r2SCAN run on η-Mn3N2 finished: total magnetic moment per atom = 0.00 μB/atom
HSE06 run on CuGaSeS (Cc) finished: total magnetic moment per atom = 0.00 μB/atom
r2SCAN run on Ba2AlRuO6 (#225) finished: total magnetic moment per atom = 0.00 μB/atom
r2SCAN+U run on Ba4Mo2TcO12 (#186) finished: total magnetic moment per atom = 0.00 μB/atom
r2SCAN run on ScHf4C4N (I4/mmm) finished: total magnetic moment per atom = 0.00 μB/atom
r2SCAN run on TmPt2B (#180) (remark: 4f moments left out) finished: total magnetic moment per atom = 0.00 μB/atom
r2SCAN run on MgMnCr4Se8 (F-43m) finished: total magnetic moment per atom = 1.21 μB/atom
r2SCAN run on CuCrSnS4 (#74) finished: total magnetic moment per atom = 0.00 μB/atom
r2SCAN run on LaCo2B2C (#139) finished: total magnetic moment per atom = 0.00 μB/atom
r2SCAN+rVV10 run on Zn2(BO3)(OH) (P21) finished: total magnetic moment per atom = 0.00 μB/atom
r2SCAN+rVV10 run on Th3N4 (I-43d) finished: total magnetic moment per atom = 0.00 μB/atom
r2SCAN+U+rVV10 run on Rb2CrI6 (#225) finished: total magnetic moment per atom = 0.00 μB/atom
LDA run on ScNi3As2 (C2/m) finished: total magnetic moment per atom = 0.00 μB/atom
LDA run on Fe5CoRh2 (#139), -0.75% biaxial strain parallel to (001) finished: total magnetic moment per atom = 2.13 μB/atom
r2SCAN run on Mn17Fe12 (I-43m) finished: total magnetic moment per atom = 0.21 μB/atom
r2SCAN+rVV10 run on Sr6ZrSe8 (#225) finished: total magnetic moment per atom = 0.00 μB/atom